First-principles data

crystal; symmetry; case; theory; remark; result; lab value
SiSn; P63mc, no. 186; biaxially strained by +3% in the (0001) plane; DFT-LDA; -; atomic volume 28.0 Å³/atom; -
Ca2NiRhO6; P21/c, no. 14; -; r2SCAN+U; -; "distance to the convex hull 21 meV/atom; density 5.02 g/cm^3"; -
Y3Cd2Ag; P4/mmm, no. 123; -; HISS+SOC; -; theoretical energy band gap 0.00 eV; -
La5IrGe2N; Cmc21, no. 36; -; r²SCAN; -; N(E_F) including spin-orbit coupling 0.60 per eV per atom; -
AgCuIn2Se4; I-42m; (101) surface, ending in half a plane of Cu over Se; r2SCAN+rVV10; -; surface energy 0.69 J m-2; -
GeSe2; Fdd2, no. 43; -; r2SCAN+rVV10; without LO-TO splitting; highest Γ-point phonon frequency 323 cm^-1; -
monolayer HfS2 on As(0001); -; -; r2SCAN+rVV10; -; "W_ad (unrelaxed) 0.256 J m-2; vertical distance between the monolayer and the surface 3.288 Å; contact work function 4.454 eV; sheet-induced vacuum level shift 0.656 eV"; -
Ga2Al2Sn; P4/mbm; -; r²SCAN; -; theoretical energy band gap 0.00 eV; -
PtGaO4; I41md, no. 109; -; r²SCAN; -; formation enthalpy -1.14 eV atom⁻¹; -
Pd4Pt2Bi; C2/m; -; r²SCAN; -; "G-modulus 32.4 GPa; elastic modulus (E) 91.7 GPa; ν 0.41; density 15 g/cm^3; bulk modulus (K) 175 GPa; A^U 2.1"; -
CsAg2HfF8; C2/m, no. 12; -; r²SCAN; -; "average Bader volume per Cs atom 36.4 Å³; average Bader volume per Ag atom 19.6 Å³; average Bader volume per Hf atom 9.8 Å³; average Bader volume per F atom 16.7 Å³"; -
SrAg2Te2 (10-11); P-3m1, no. 164; 10.6 Å thick film; HSE; -; surface electron affinity χ 2.83 eV; -
Ba4GeP4; P42/nmc, no. 137; -; r2SCAN+rVV10; -; "Ba 5p PDOS per atom integrated over occupied states 6.0; normalized first moment of the occupied Ba 5p projected density of states about the VBM -13.10 eV; Ge 4s PDOS per atom integrated over occupied states 1.3; normalized first moment of the occupied Ge 4s projected density of states about the VBM -9.45 eV; Ge 4p PDOS per atom integrated over occupied states 2.6; P 3p PDOS per atom integrated over occupied states 4.6"; -
amorphous In2O3–MgO (53.8 mol% In2O3, 46.2 mol% MgO); -; -; r2SCAN+rVV10; a learned potential made the glass; density 6.07 g/cm^3; -
Mg4Au3In; R-3m, no. 166; -; r²SCAN; -; "unit-cell parameter a 4.700 Å; length of lattice vector c 23.16 Å; density 9.026 g/cm^3; mean nearest-neighbour distance 2.796 Å"; -
BaBi2O4; C2/m; at 4.5 GPa; r2SCAN+D3(BJ); without LO-TO splitting; highest Γ-point phonon frequency 671 cm^-1; -
Nb11Os; Immm, no. 71; -; WC; -; mean density of states in a window of roughly ±0.4 eV centred on E_F 1.115 states/eV per atom; -
amorphous Ge8P7Se54S31 (at.%); -; -; r2SCAN+rVV10; "a learned potential made the glass; this method failed its lab check; its conductivities tend to be low"; "κ_AF(100 K) 0.116 W/mK; κ_AF(150 K) 0.122 W/mK; κ_AF(200 K) 0.124 W/mK; κ_AF(250 K) 0.126 W/mK; κ_AF(400 K) 0.127 W/mK; κ_AF(500 K) 0.128 W/mK"; -
BN; P-6m2, no. 187; uniaxial strain ε = -1.5% along [1-100]; r2SCAN+rVV10; -; softest optical mode frequency at q = 0 (negative if unstable) 51.09 cm^-1; -
La5Pt2Sn; I4/mcm, no. 140; -; r²SCAN; -; total spin magnetization with SOC 0.61 μB per formula unit; -
CaZn2MnF8; I-4, no. 82; -; HSE; -; theoretical energy band gap 5.31 eV; -
Ag2CuSnS4; I-4, no. 82; -; SevenNet-l3i5 (machine-learned potential); -; atomic volume 23.1 Å³/atom; -
Ba2EuReO6; Fm-3m, no. 225; -; r²SCAN; -; atomic volume 15.4 Å³/atom; -
amorphous Al2Mg2O5 on Si; -; -; dielectric-dependent PBE0; "a learned potential made the glass; this method failed its lab check"; theoretical band-gap energy of the gate insulator 6.592 eV; -
Na2N2O3·H2O; Pbcm, no. 57; -; r²SCAN; -; "G-modulus 13.7 GPa; elastic modulus (E) 37.0 GPa; ν 0.35; density 2.30 g/cm^3; bulk modulus (K) 39.9 GPa; A^U 3.8"; -
VMo7; R-3m; -; r²SCAN; -; formation enthalpy -0.06 eV atom⁻¹; -
Zr2Ga (110); I4/mcm, no. 140; terminated by 2 Zr, with Zr beneath; r²SCAN; -; WF 3.35 eV; -
zinc-blende GaAs; F-43m; Si on Ga's site next to a vacancy of As; HSE; "Si_Ga–v_As can rearrange into a lower defect; v_As can rearrange into a lower defect"; "pairing energy for Si_Ga^+1 + V_As^+1 → (Si_Ga-V_As)^+2 (energy cost of separating the pair) -0.11 eV; pairing energy for Si_Ga^+1 + V_As^-1 → (Si_Ga-V_As)^0 (energy cost of separating the pair) 0.39 eV"; -
CsFePO4·6H2O; P1, no. 1; -; r2SCAN+U; -; "P 3p PDOS per atom integrated over occupied states 1.1; normalized first moment of the occupied P 3p projected density of states about the VBM -6.20 eV; O 2p PDOS per atom integrated over occupied states 5.1; normalized first moment of the occupied O 2p projected density of states about the VBM -5.00 eV"; -
diamond cubic Si; -; Mn interstitial defect (Mn_i); r2SCAN with HSE06 band edges; -; "transition level ε(+1/0) measured from the VBM 0.75 eV; transition level ε(+1/0) measured down from the CBM 0.39 eV"; Si (Fd-3m): defect level above the valence band 0.75 eV (for Mn, donor (0/+), interstitial), defect level below the conduction band 0.42 eV (for Mn, donor, 0/+, interstitial)
C21H14O5; P-1, no. 2; -; r2SCAN+rVV10; -; "hole mass 6° off [01−1] 3.2 m_0; m_h at 10° to [100] 5.2 m_0; effective hole mass at 27 degrees from the direction perpendicular to the a–c plane 48 m_0"; -
Y6NiSb2; P-62m, no. 189; -; r2SCAN+rVV10; -; N(E_F) 0.57 per eV per atom; -